crystal & space group & method & remark & result \\
\hline
S₄B₂Br₈ & C2/m & r2SCAN+D4 & - & total magnetic moment per formula unit 0.00 μB \\
mercury(II) orthoarsenate & R3̄m & r²SCAN & - & total spin moment per formula unit 0.00 μB \\
PdCo₃ & I4/mmm & LDA & - & total spin moment per formula unit 5.47 μB \\
HgP & R3̄m & rev-vdW-DF2 & - & magnetic moment per formula unit 0.00 μB \\
ferberite (ferrous tungstate) & P2/c & r2SCAN+U & in its own antiferromagnetic order & net magnetic moment 0.00 μB per formula unit \\
W₂Se₃S & P6₃/mmc & r2SCAN+rVV10 & - & net magnetic moment 0.00 μB per formula unit \\
La4Pd2ThTe8 & P2 & r2SCAN+rVV10 & - & magnetic moment 0.00 μB per formula unit \\
CoMg & P4/mmm & r²SCAN & - & total magnetic moment 1.79 μB/formula unit \\
Pt₈Co₃ & C2/m & r²SCAN & - & magnetic moment per formula unit 9.00 μB \\
Cu₈NiCo₃ & P3̄m1 & PBEsol+SOC & other calculations of this phase find no net moment & magnetic moment per formula unit 4.66 μB \\
Mo₂SnF₈ & Cm & r2SCAN+U & - & net magnetic moment 0.00 μB/formula unit \\
AlLi₂Ge & F4̄3m & r²SCAN & - & net moment 0.00 μB per formula unit \\